Within r²SCAN, Li5SbS in P4/mmm is found to have a magnitude of the S quadrupole coupling constant of 1.84 MHz and a highest nuclear quadrupole resonance frequency of sulfur of 0.922 MHz. monoclinic BiScS3 in P21/m, #11 was studied in r2SCAN+rVV10, where its magnitude of the Sc quadrupole coupling constant equals 4.41 MHz and its highest nuclear quadrupole resonance frequency of scandium equals 0.858 MHz. Within r²SCAN, orthorhombic EuPdCd in Pnma, #62 is found to have a magnitude of the Pd quadrupole coupling constant of 117 MHz, a highest nuclear quadrupole resonance frequency of palladium of 31.9 MHz, a V_zz(Cd) of -3.79 ×10²¹ V/m² and a Cd quadrupolar asymmetry parameter η_Q of 0.05. rhombohedral Rb2Nb(IO3)6 in R-3, #148 was studied in r²SCAN, where its magnitude of the Nb quadrupole coupling constant equals 86.8 MHz, its highest nuclear quadrupole resonance frequency of niobium equals 13.9 MHz, its V_zz(I) equals -58.0 ×10²¹ V/m², its I quadrupolar asymmetry parameter η_Q equals 0.48, its magnitude of the I quadrupole coupling constant equals 965 MHz and its highest nuclear quadrupole resonance frequency of iodine equals 278 MHz. tetragonal ScHfFeNi in P4mm, #99 was studied in r²SCAN, where its magnitude of the Ni quadrupole coupling constant equals 1.88 MHz and its highest nuclear quadrupole resonance frequency of nickel equals 1.02 MHz. Within r²SCAN, monoclinic K3Rh(C2O4)2Cl2·4H2O in C2/m, #12 is found to have a magnitude of the Cl quadrupole coupling constant of 32.5 MHz and a highest nuclear quadrupole resonance frequency of chlorine of 16.3 MHz. Within r2SCAN+rVV10, orthorhombic Na2LiZnBr5 in Cmc21, #36 is found to have a magnitude of the Zn quadrupole coupling constant of 5.62 MHz and a highest nuclear quadrupole resonance frequency of zinc of 1.66 MHz. Within r²SCAN, orthorhombic Bi2TiO5 in Cmcm, #63 is found to have a magnitude of the Ti quadrupole coupling constant of 17.9 MHz and a highest nuclear quadrupole resonance frequency of titanium of 3.83 MHz. Within r2SCAN+rVV10, trigonal RbUTaS6 in P312, #149 is found to have a magnitude of the S quadrupole coupling constant of 4.40 MHz and a highest nuclear quadrupole resonance frequency of sulfur of 2.31 MHz. Within r²SCAN, hexagonal SrPdPt3B in P6/mmm, #191 is found to have a magnitude of the B quadrupole coupling constant of 0.459 MHz. Within r²SCAN, hexagonal SmRu3B2 in P6/mmm, #191 is found to have a magnitude of the B quadrupole coupling constant of 0.143 MHz and a highest nuclear quadrupole resonance frequency of boron of 0.072 MHz. Within r²SCAN, hexagonal CaNi3Ge2 in P63/mmc, #194 is found to have a magnitude of the Ge quadrupole coupling constant of 16.0 MHz and a highest nuclear quadrupole resonance frequency of germanium of 2.67 MHz. orthorhombic CrMnPt2 in Pmmm, #47 was studied in r²SCAN, where its magnitude of the Mn quadrupole coupling constant equals 12.9 MHz and its highest nuclear quadrupole resonance frequency of manganese equals 3.86 MHz. Within r2SCAN+rVV10, C13H8Br2ClNO in P-1 is found to have a magnitude of the N quadrupole coupling constant of 3.79 MHz, a highest nuclear quadrupole resonance frequency of nitrogen of 2.85 MHz, a V_zz(Cl) of 35.2 ×10²¹ V/m², a Cl quadrupolar asymmetry parameter η_Q of 0.07, a magnitude of the Cl quadrupole coupling constant of 69.6 MHz and a highest nuclear quadrupole resonance frequency of chlorine of 34.8 MHz. V8Cr2Mn in C2/m was studied in r²SCAN, where its magnitude of the Mn quadrupole coupling constant equals 2.99 MHz and its highest nuclear quadrupole resonance frequency of manganese equals 0.814 MHz. monoclinic Ni2Cu2Zn in C2/m, #12 was studied in r²SCAN, where its magnitude of the Cu quadrupole coupling constant equals 5.00 MHz, its highest nuclear quadrupole resonance frequency of copper equals 2.78 MHz, its V_zz(Zn) equals 1.43 ×10²¹ V/m², its Zn quadrupolar asymmetry parameter η_Q equals 0.78, its magnitude of the Zn quadrupole coupling constant equals 4.22 MHz and its highest nuclear quadrupole resonance frequency of zinc equals 1.16 MHz. tetragonal Sr2CaCl6 in P42/mnm, #136 was studied in r2SCAN+rVV10, where its magnitude of the Ca quadrupole coupling constant equals 0.753 MHz and its highest nuclear quadrupole resonance frequency of calcium equals 0.144 MHz. RbNa2Sn2I7 in Imm2 was studied in r2SCAN+rVV10, where its magnitude of the Na quadrupole coupling constant equals 0.194 MHz, its highest nuclear quadrupole resonance frequency of sodium equals 0.109 MHz, its V_zz(Sn) equals 1.37 ×10²¹ V/m² and its Sn quadrupolar asymmetry parameter η_Q equals 0.26. orthorhombic ScZrZn in Cmcm, #63 was studied in r²SCAN, where its magnitude of the Zr quadrupole coupling constant equals 12.4 MHz, its highest nuclear quadrupole resonance frequency of zirconium equals 3.71 MHz, its V_zz(Zn) equals 7.49 ×10²¹ V/m², its Zn quadrupolar asymmetry parameter η_Q equals 0.02, its magnitude of the Zn quadrupole coupling constant equals 22.1 MHz and its highest nuclear quadrupole resonance frequency of zinc equals 6.63 MHz. Within r²SCAN, hexagonal Pd3Pt3In in P63/m, #176 is found to have a magnitude of the In quadrupole coupling constant of 73.8 MHz and a highest nuclear quadrupole resonance frequency of indium of 12.3 MHz. Within r²SCAN, Nb2RuTe4 in C2/m is found to have a magnitude of the Nb quadrupole coupling constant of 31.3 MHz and a highest nuclear quadrupole resonance frequency of niobium of 5.16 MHz. monoclinic strontium gallium tantalate in C2/m, #12 was studied in r²SCAN, where its magnitude of the Ga quadrupole coupling constant equals 0.872 MHz, its highest nuclear quadrupole resonance frequency of gallium equals 0.447 MHz, its V_zz(Ta) equals 1.23 ×10²¹ V/m², its Ta quadrupolar asymmetry parameter η_Q equals 0.46, its magnitude of the Ta quadrupole coupling constant equals 94.4 MHz and its highest nuclear quadrupole resonance frequency of tantalum equals 19.8 MHz. tetragonal La2CoN2 in I4/mmm, #139 was studied in r²SCAN, where its magnitude of the Co quadrupole coupling constant equals 20.3 MHz, its highest nuclear quadrupole resonance frequency of cobalt equals 4.32 MHz, its V_zz(N) equals -0.84 ×10²¹ V/m², its N quadrupolar asymmetry parameter η_Q equals 0.22, its magnitude of the N quadrupole coupling constant equals 0.414 MHz and its highest nuclear quadrupole resonance frequency of nitrogen equals 0.333 MHz. Within r²SCAN, orthorhombic rubidium perbromate in Pnma, #62 is found to have a magnitude of the Br quadrupole coupling constant of 3.70 MHz and a highest nuclear quadrupole resonance frequency of bromine of 1.95 MHz. CaSn(BO3)2 in R-3 was studied in r²SCAN, where its magnitude of the O quadrupole coupling constant equals 4.64 MHz and its highest nuclear quadrupole resonance frequency of oxygen equals 1.23 MHz. CaPdIrO6 in P-31c was studied in r²SCAN, where its magnitude of the O quadrupole coupling constant equals 5.29 MHz and its highest nuclear quadrupole resonance frequency of oxygen equals 1.46 MHz.